DFT results

## alpha-quartz GeO2, O vacancy defect adjacent to the H interstitial (Vac_O–H_i)
HSE06 hybrid DFT results
trap level E_t − E_v (+1/−1): 4.67 eV
trap depth E_c − E_t (+1/−1): 0.79 eV

## AgCu2NbSe4 in P-42m, V on Nb's site
r²SCAN+rVV10 with HSE06 band edges results
trap level E_t − E_v (0/−1): 1.68 eV
trap depth E_c − E_t (0/−1): 0.34 eV

## triclinic Ca4P6O19 in P-1, #2, substitutional Na impurity at the Ca site (NaCa), Wyckoff position 2i (0.19, 0.01, 0.63)
r²SCAN with HSE06 band edges results
remark: further charges may be stable
trap level E_t − E_v (0/−1): 1.98 eV
trap depth E_c − E_t (0/−1): 5.46 eV

## NASICON-type NaSn2(PO4)3 in R-3c, #167, Na-on-Sn antisite (NaSn)
r²SCAN with HSE06 band edges results
trap level E_t − E_v (−2/−3): 3.33 eV
trap depth E_c − E_t (−2/−3): 2.03 eV

## orthorhombic SrSnO3 in Pnma, O vacancy, site 4c at 0.49 0.25 0.57
r²SCAN with HSE06 band edges results
remark: further charges may be stable
trap level E_t − E_v (+2/+1): 2.51 eV
trap depth E_c − E_t (+2/+1): 1.02 eV
trap level E_t − E_v (+1/0): 2.71 eV
trap depth E_c − E_t (+1/0): 0.82 eV

## monoclinic Cu2CdSnTe3S in Cm, #8, substitutional F impurity at the S site (FS)
r²SCAN+rVV10 with HSE06 band edges results
trap level E_t − E_v (+1/−1): 0.44 eV
trap depth E_c − E_t (+1/−1): 0.28 eV

## ferroelectric orthorhombic ZrO2, Zr vacancy defect (VZr)
r²SCAN with HSE06 band edges results
remark: further charges may be stable
trap level E_t − E_v (−2/−4): 1.82 eV
trap depth E_c − E_t (−2/−4): 3.67 eV

## HfSiO4 in I41/amd, interstitial Al
HSE06 hybrid DFT results
trap level E_t − E_v (+3/+1): 4.87 eV
trap depth E_c − E_t (+3/+1): 2.36 eV
trap level E_t − E_v (+1/0): 6.26 eV
trap depth E_c − E_t (+1/0): 0.97 eV
trap level E_t − E_v (−2/−3): 6.55 eV
trap depth E_c − E_t (−2/−3): 0.69 eV

## monoclinic ZnAs2 in P2_1/c, #14, As vacancy defect (VAs), 4e (0.39, 0.58, 0.72)
r²SCAN with HSE06 band edges results
remark: further charges may be stable
trap level E_t − E_v (+1/0): 0.90 eV
trap depth E_c − E_t (+1/0): 0.02 eV

## kesterite Ag2ZnSiSe4, substitutional P impurity at the Si site (PSi)
HSE06 hybrid DFT results
trap level E_t − E_v (+1/0): 1.61 eV
trap depth E_c − E_t (+1/0): 0.36 eV
trap level E_t − E_v (0/−1): 1.80 eV
trap depth E_c − E_t (0/−1): 0.17 eV

## In3AlSb4 in I-42m, Sb vacancy
r²SCAN+rVV10 with HSE06 band edges results
remark: further charges may be stable
trap level E_t − E_v (+1/−1): 0.45 eV
trap depth E_c − E_t (+1/−1): 0.38 eV
trap level E_t − E_v (−1/−3): 0.74 eV
trap depth E_c − E_t (−1/−3): 0.09 eV

## tetragonal MgHfN2 in I4_1/amd, #141, H interstitial (H_i)
DD-RSH-CAM results
trap level E_t − E_v (+1/0): 2.01 eV
trap depth E_c − E_t (+1/0): 0.00 eV

## CdAlAsSe in R3m, N on Se's site
r²SCAN+rVV10 with HSE06 band edges results
trap level E_t − E_v (0/−1): 0.07 eV
trap depth E_c − E_t (0/−1): 1.93 eV

## a-Si0.3636N0.1818O0.4545, substitutional Br impurity at the O site (BrO), mean of the individual site values
HSE06 hybrid DFT results
remark: this method failed its lab check in oxides; a learned potential made the glass; HSE06 spreads holes too much in silica; the carrier often lies away from the defect
trap level E_t − E_v (+1/0): 2.83 eV
trap depth E_c − E_t (+1/0): 2.62 eV

## Al8SbAs7 in F-43m, As vacancy, site 24g at 0.5 0.25 0.25
r²SCAN with HSE06 band edges results
trap level E_t − E_v (+1/0): 1.06 eV
trap depth E_c − E_t (+1/0): 0.60 eV
trap level E_t − E_v (0/−1): 1.06 eV
trap depth E_c − E_t (0/−1): 0.59 eV

## orthorhombic CdSiAsP in I2_12_12_1, #24, P vacancy defect (VP)
HSE06 hybrid DFT results
remark: further charges may be stable
trap level E_t − E_v (+3/+1): 0.21 eV
trap depth E_c − E_t (+3/+1): 1.63 eV
trap level E_t − E_v (+1/0): 0.67 eV
trap depth E_c − E_t (+1/0): 1.18 eV
trap level E_t − E_v (0/−1): 0.79 eV
trap depth E_c − E_t (0/−1): 1.06 eV

## tetragonal Ca4Bi2O in I4/mmm, #139, Ca vacancy defect (VCa), 4c site (0, 0.5, 0)
r²SCAN+rVV10 with HSE06 band edges results
trap level E_t − E_v (0/−1): 0.01 eV
trap depth E_c − E_t (0/−1): 1.42 eV
trap level E_t − E_v (−1/−2): 0.03 eV
trap depth E_c − E_t (−1/−2): 1.39 eV

## monoclinic HfO2 in P2_1/c, #14, substitutional F impurity at the O site adjacent to a Hf vacancy defect (FO–VHf)
HSE06 hybrid DFT results
remark: the host may rearrange around F_O–v_Hf(0); the host may rearrange around F_O–v_Hf(-1)
trap level E_t − E_v (0/−1): 1.78 eV
trap depth E_c − E_t (0/−1): 3.91 eV

## monoclinic Ba2Sc2(B2O5)(BO3)2 in C2/c, #15, B vacancy defect (VB), frac. coords [0.05, 0.33, 0.91], Wyckoff symbol 8f
r²SCAN with HSE06 band edges results
trap level E_t − E_v (−1/−3): 2.75 eV
trap depth E_c − E_t (−1/−3): 2.57 eV

## orthorhombic CaZrO3 in Pnma, #62, substitutional F impurity at the O site (FO), Wyckoff 8d, x = 0.2, y = 0.56, z = 0.7
HSE06 hybrid DFT results
remark: further charges may be stable
trap level E_t − E_v (+1/0): 5.66 eV
trap depth E_c − E_t (+1/0): 0.00 eV

## orthorhombic Ga5As3S3 in Pmm2, #25, S-on-As antisite (SAs), 1c site (0.5, 0, 0.26)
r²SCAN with HSE06 band edges results
trap level E_t − E_v (+1/0): 1.69 eV
trap depth E_c − E_t (+1/0): 0.02 eV

## coesite (SiO2) in C2/c, F on O's site, site 8f at 0.21 0.46 0.98
r²SCAN with HSE06 band edges results
trap level E_t − E_v (+1/0): 5.29 eV
trap depth E_c − E_t (+1/0): 2.42 eV
trap level E_t − E_v (0/−1): 5.45 eV
trap depth E_c − E_t (0/−1): 2.25 eV

## hexagonal Bi2Si3O9 in P6_3/m, #176, Si vacancy defect (VSi)
HSE06 hybrid DFT results
trap level E_t − E_v (0/−2): 1.95 eV
trap depth E_c − E_t (0/−2): 3.14 eV
trap level E_t − E_v (−2/−4): 3.03 eV
trap depth E_c − E_t (−2/−4): 2.06 eV

## monoclinic fergusonite LuNbO4, substitutional Mg impurity at the Lu site (MgLu)
DD-RSH-CAM results
trap level E_t − E_v (+3/+2): 1.06 eV
trap depth E_c − E_t (+3/+2): 5.24 eV

## monoclinic Ba2Sn3O8 in C2/m, #12, O vacancy defect (VO), 8j, frac. coords. 0.09 0.22 0.89
HSE06 hybrid DFT results
remark: further charges may be stable
trap level E_t − E_v (+2/0): 2.41 eV
trap depth E_c − E_t (+2/0): 1.45 eV

## monoclinic Rb2SrThS4 in P2/m, #10, Sr vacancy defect (VSr)
r²SCAN+rVV10 with HSE06 band edges results
remark: further charges may be stable
trap level E_t − E_v (+3/+2): 0.23 eV
trap depth E_c − E_t (+3/+2): 2.97 eV
trap level E_t − E_v (−1/−2): 1.41 eV
trap depth E_c − E_t (−1/−2): 1.79 eV

## rutile TiO2, Ti vacancy defect (VTi)
HSE06 hybrid DFT results
remark: sensitive to the host's soft mode; the host may rearrange around v_Ti(0)
trap level E_t − E_v (0/−4): 1.07 eV
trap depth E_c − E_t (0/−4): 2.31 eV

## Cu3PSe4 in Pmn21, Cu vacancy, site 2a at 0 0.15 0
r²SCAN with HSE06 band edges results
trap level E_t − E_v (0/−1): 0.04 eV
trap depth E_c − E_t (0/−1): 1.02 eV

## cubic ordered Mg0.25Cd0.75Se in P-43m, #215, Se-on-Cd antisite (SeCd)
r²SCAN+rVV10 with HSE06 band edges results
trap level E_t − E_v (+2/+1): 0.27 eV
trap depth E_c − E_t (+2/+1): 1.76 eV
trap level E_t − E_v (+1/0): 0.65 eV
trap depth E_c − E_t (+1/0): 1.39 eV
trap level E_t − E_v (0/−1): 1.76 eV
trap depth E_c − E_t (0/−1): 0.28 eV

## SrY2O4 in Fd-3m, Y on Sr's site
HSE06 hybrid DFT results
remark: further charges may be stable
trap level E_t − E_v (+1/0): 5.24 eV
trap depth E_c − E_t (+1/0): 0.04 eV

## 2H-WSe2 in P63/mmc, Na on W's site
HSE06 hybrid DFT results
trap level E_t − E_v (0/−1): 0.48 eV
trap depth E_c − E_t (0/−1): 1.04 eV
trap level E_t − E_v (−1/−2): 0.97 eV
trap depth E_c − E_t (−1/−2): 0.55 eV

## h-BN in P63/mmc, Be on B's site next to Mg on B's site
PBE0 results
remark: the host may rearrange around Be_B–Mg_B(+1); Be_B–Mg_B(0) has rearranged away from the named sites
trap level E_t − E_v (+1/0): 0.67 eV